{"compound": "Ge₃Si₅", "space_group": "Pmm2", "method": "DFT-r2SCAN", "unit cell volume [Å³]": 168.6, "number of formula units Z": 1}
{"compound": "bcc palladium", "method": "LAK", "unit cell volume (2 atoms) [Å³]": 32.90}
{"compound": "Bi₂LaO₄Br", "space_group": "P4/mmm", "method": "PET-MAD-S 1.6 (machine-learned potential)", "unit cell volume (Z = 1) [Å³]": 148.8}
{"compound": "PtV2S6", "space_group": "C2/m", "method": "r2SCAN+D3(BJ)", "unit cell volume [Å³]": 312.7, "number of formula units Z": 2, "volume per atom [Å³]": 17.37}
{"compound": "Pb₂CGe", "space_group": "R3m", "method": "PET-MAD-S 1.6 (machine-learned potential)", "unit cell volume (hexagonal axes, 24 atoms) [Å³]": 606.6}
{"compound": "LuFe4Ge2", "space_group": "Pnnm", "method": "DFT-r2SCAN", "unit cell volume [Å³]": 204.8, "number of atoms in the cell": 14, "volume per atom [Å³]": 14.63}
{"compound": "BeIrZr", "space_group": "P6̄2m", "method": "DFT-r2SCAN", "unit cell volume (Z = 3) [Å³]": 129.8}
{"compound": "WAl₆O₁₂", "space_group": "R3̄", "method": "MACE-MPA-0 (machine-learned potential)", "unit cell volume (hexagonal axes) [Å³]": 532.4, "number of formula units Z": 3}
{"compound": "Al₄O₃", "space_group": "Pmc2₁", "method": "r2SCAN+rVV10", "unit cell volume [Å³]": 495.6, "number of atoms in the cell": 42, "volume per atom [Å³]": 11.80}
{"compound": "rock salt calcium telluride", "method": "RPBE", "unit cell volume (Z = 4) [Å³]": 273.0}
{"compound": "Hf₂MgN", "space_group": "C2/m", "method": "PET-OMat-S (machine-learned potential)", "unit cell volume (Z = 2) [Å³]": 138.0, "volume per atom [Å³]": 17.25}
{"compound": "In4AsPSb2", "space_group": "Pm", "method": "DFT-PBEsol", "unit cell volume [Å³]": 249.8, "number of atoms in the cell": 8, "volume per atom [Å³]": 31.22}